Crystal	Space group	Theory	Lead of the best altermagnetic order over the best other [meV per magnetic atom]
CoTiO₄	I4₁md	r2SCAN+U	-10.1